DFT results

Q: What does r2SCAN give for trigonal ScAl2F9 in P-3m1?
A: The cell volume is 157.1 Å³ and the number of atoms in the cell is 12.